Compound  Space group  Method  Total spin moment per formula unit [μB]
Al$_2$CrBO$_6$  P1, #1  r²SCAN+U  0.00